Sc4In2AlN7 (R3m) by PBEsol -> bulk modulus B 208 GPa
Cu3AgIn2 (P1) by PET-OMat-S (machine-learned potential) (remark: doubtful) -> bulk modulus B 95 GPa
AgInSeS (Cc) by r2SCAN+rVV10 -> bulk modulus B 52 GPa
gamma-MnO2 (C2/m) by r2SCAN+U -> bulk modulus B 184 GPa; vs experiment: MnO2 (pyrolusite, P42/mnm): bulk modulus 260 GPa (isothermal)
ordered TiPtCuIn0.5Al0.5 (P-4m2) by r2SCAN -> bulk modulus B 169 GPa
Cr2ZrO8 (Pmn21) by r2SCAN -> bulk modulus B 28 GPa
ScPt6Sb (P4/mmm) by r2SCAN -> bulk modulus B 214 GPa
InVF4 (C2/c) by r2SCAN+U -> bulk modulus B 34 GPa
Ho2Rh3Sn5 (Cmc21) by r2SCAN -> bulk modulus B 112 GPa
InAl2Sb3 (Imm2) by SevenNet-0+D3(BJ) (machine-learned potential) -> bulk modulus B 50 GPa
LaO2 (P-1) by r2SCAN -> bulk modulus B 104 GPa
Ta5Ru3 (P4/mmm) by MACE-MPA-0 (machine-learned potential) (remark: doubtful: the cell is unstable against strain in DFT) -> bulk modulus B 260 GPa